DFT results

According to r2SCAN+rVV10, trigonal potassium sodium protactinium chloride (KNaPaCl6) (P-31c) has a heat of formation of -2.28 eV per atom. According to r2SCAN+rVV10, rhombohedral magnesium cadmium oxide (MgCd4O5) (R-3m) has a rigidity modulus of 61 GPa and a Young's modulus of 162 GPa. According to r2SCAN+U, NiMn5(PO4)6 (R3) has a Ni local moment of -1.72 μB. At the HISS level, the (010) surface of NaTmS2O8 (P21/m) (10.3 Å film) shows a CBM depth below vacuum of 3.85 eV. At the MACE-MPA-0 (machine-learned potential) level, Y6Pd2LiAg3 (I4mm) shows a volume of 23.6 Å³/atom. At the r2SCAN level, CrFe3P4 (Pm) shows a DOS at the Fermi level of 0.38 per eV per atom. According to r2SCAN+rVV10, monoclinic Sr2GeTe2S2 (P2_1/m) (at 300 K) has an ω at 50% κph accumulation (100 nm grains) of 38 cm⁻¹ and an ω at 90% κph accumulation (100 nm grains) of 128 cm⁻¹. According to HSE06 with spin–orbit coupling, the In0.0625Ga0.9375As0.9375P0.0625/AlxGa1−xAs (x = 0.6875) heterojunction, strained to In0.0625Al0.9375As (001) has a band offset CBM(Al0.6875Ga0.3125As) − CBM(In0.0625Ga0.9375As0.9375P0.0625) of 0.360 eV, a band offset VBM(In0.0625Ga0.9375As0.9375P0.0625) − VBM(Al0.6875Ga0.3125As) of 0.380 eV, a calculated band gap of In0.0625Ga0.9375As0.9375P0.0625 of 1.18 eV and a calculated band gap of Al0.6875Ga0.3125As of 1.92 eV. According to r2SCAN, monoclinic ytterbium dioxide (YbO2) (C2/m) has a heat of formation of -2.87 eV per atom. At the r2SCAN+rVV10 level, rhombohedral nickel aluminum telluride (NiAlTe) (R3m) shows an average Ni Bader charge of -1.26 e, an average Al Bader charge of 1.93 e and an average Te Bader charge of -0.67 e. According to r2SCAN+rVV10, trigonal PtTeSe (P3m1) has a DOS(EF) (with SOC) of 0.30 per eV per atom. According to HSE06 with spin–orbit coupling, CB electrons in triclinic ZnGa2Te2S2 (P1) has a Seebeck coefficient at 600 K and a carrier concentration of 1e+18 cm⁻³ of -506 μV K⁻¹, a Seebeck coefficient at 600 K and a carrier concentration of 1e+19 cm⁻³ of -317 μV K⁻¹, a Seebeck coefficient at 600 K and a carrier concentration of 1e+20 cm⁻³ of -168 μV K⁻¹ and a Seebeck coefficient at 600 K and a carrier concentration of 1e+21 cm⁻³ of -73 μV K⁻¹. According to r2SCAN, tetragonal Ag-Au-Sn compound Ag2Au2Sn (P4/mbm) has an avg. Bader vol. (Ag) of 17.2 Å3, an avg. Bader vol. (Au) of 20.7 Å3 and an avg. Bader vol. (Sn) of 22.1 Å3. At the r2SCAN level, cubic molybdenum zinc nitride (Mo3Zn2N) (P4_132) shows a closest Mo–N contact distance of 2.12 Å and a Zn–Zn nearest-neighbor distance of 2.51 Å. At the MACE-MPA-0 (machine-learned potential) level, tetragonal cadmium manganese germanide (CdMnGe) (P4/nmm) shows a stiffness matrix element C44 of 11.31 GPa, a frequency of the highest optical mode at Γ in the computed cell of 208.7 cm⁻¹, a Poisson's ratio νH in the Hill approximation of 0.358, a longitudinal wave speed cL in a polycrystal of 3.372 km s⁻¹, a transverse elastic wave velocity in the polycrystal of 1.586 km s⁻¹ and a Debye temperature (elastic) of 204.6 K. At the r2SCAN level, A15 vanadium-gallium (Pm-3n) shows a Vzz(V) of -1.40 ×10²¹ V/m², an EFG asymmetry parameter η at the V site of 0.52, an absolute value of the nuclear quadrupole coupling constant of vanadium of 1.76 MHz, a highest V NQR frequency of 0.366 MHz, a Vzz(Ga) of 1.04 ×10²¹ V/m² and an EFG asymmetry parameter η at the Ga site of 0.00. At the r2SCAN+rVV10 level, Ag3BO3 (R-3c) shows a max. AOFM for longitudinal acoustic waves of 16.06 10⁻¹⁵ s³/kg, a max. Brillouin FOM (n⁷p²/ρv) of 221 10⁻⁹ m² s/kg and a pressure derivative of the average refractive index (dn/dP) of 13.73 10⁻³ per GPa. At the r2SCAN level, the zinc-blende manganese(II) selenide(100) surface (F-43m) (terminated by a half-occupied layer of Mn over Se) shows a surface formation energy of 0.69 J m⁻². According to Boltzmann equation in r2SCAN, hexagonal InP2N4 (P-62m) (temperature: 300) has a directionally averaged lattice thermal conductivity κL at 300 K from the r2SCAN phonon BTE of 27.53 W m-1 K-1, a κ_lat along the lowest-conductivity axis (T = 300 K, r²SCAN) of 13.94 W m-1 K-1, a κph anisotropy (most conductive over least conductive direction) at T = 300 K in r2SCAN of 2.5, an average frequency-normalised phonon broadening at 300 K at the r2SCAN level of 0.6 % and a wave-like tunneling fraction of the lattice thermal conductivity at 300 K from the Boltzmann transport equation with r2SCAN of 0.59 %. According to r2SCAN, orthorhombic Fe-Rh-Ir compound Fe6Rh5Ir (Immm) has a Fe-projected spin moment magnitude from a calculation with spin-orbit coupling of 3.42 μB, a Rh-projected spin moment magnitude from a calculation with spin-orbit coupling of 1.11 μB, an Ir-projected spin moment magnitude from a calculation with spin-orbit coupling of 0.97 μB and a total spin magnetic moment with spin-orbit coupling of 26.33 μB per formula unit. According to r2SCAN+rVV10, 3R-molybdenum sulfide selenide has a vibrational Helmholtz energy A_vib at 50 K of 46 meV per atom, a vibrational Helmholtz energy A_vib at 100 K of 44 meV per atom, a vibrational Helmholtz energy A_vib at 200 K of 32 meV per atom, a vibrational Helmholtz energy A_vib at 298 K of 11 meV per atom, a vibrational Helmholtz energy A_vib at 600 K of -94 meV per atom and a vibrational Helmholtz energy A_vib at 1000 K of -292 meV per atom. At the r2SCAN level, double perovskite Sr2CaOsO6 shows a ΔE to next VB (same spin) of 0.00 eV. According to r2SCAN+rVV10, monoclinic potassium indium bromide (K5InBr6) (C2/m) has a Vzz(In) of -0.034 ×10²¹ V/m², an EFG asymmetry parameter η at the In site of 0.54, an absolute value of the nuclear quadrupole coupling constant of indium of 0.639 MHz and a highest In NQR frequency of 0.104 MHz. At the rVV10 level, N2O (Pnma) shows a lowest zone-centre optic mode frequency (negative when imaginary) of 27.89 cm⁻¹.